Computed values

Experimentally, GaAs (F-43m) has a hole mass of 0.45 m_e (valence band mass).
Q: What does DFT-LDA give for cubic gallium(III) arsenide?
A: The hole effective mass (harmonic mean over directions) is 0.068 m0.